DFT results

Calculations on Ti6ON2 (space group No. 58) with PBEsol yield an electrical resistivity of a square nanowire 8 nm wide at 300 K of 28.3 μΩ·cm.

Calculations on V2SiC (space group No. 194) with PBEsol yield an electrical resistivity of a square nanowire 8 nm wide at 300 K of 33.9 μΩ·cm.